Simulation summary

r²SCAN with HSE06 band edges predicts that an O monovacancy in pyroxene CaZnGe2O6 (site 8f at 0.14 0.26 0.66) (remark: further charges may be stable) has an ε(2+/0) − Ev of 2.40 eV and an Ec − ε(2+/0) of 2.10 eV.

r²SCAN+rVV10 with HSE06 band edges gives a Ba dopant on a K site in KNdS2 in R-3m, no. 166 (remark: 4f levels left out) an ε(+/0) − Ev of 3.07 eV and an Ec − ε(+/0) of 0.06 eV.

hybrid DFT (HSE06) gives an interstitial Na atom in diamond cubic silicon in Fd-3m, no. 227 an ε(+/0) − Ev of 1.12 eV and an Ec − ε(+/0) of 0.03 eV. As measured, Si (Fd-3m) has a defect level below the conduction band of 0.032 eV (for Na, donor, interstitial, implanted, annealed 670 C).

hybrid DFT (HSE06) predicts that interstitial O in TbPO4 in I41/amd (remark: further charges may be stable; 4f levels left out) has an ε(+/0) − Ev of 0.95 eV, an Ec − ε(+/0) of 6.93 eV, an ε(0/2-) − Ev of 3.91 eV and an Ec − ε(0/2-) of 3.97 eV.